Calculated properties

r²SCAN+U gives BeF5Fe (No. 15) a mass density of 2.96 g cm⁻³ and an energy relative to the most stable decomposition products of 22 meV/atom.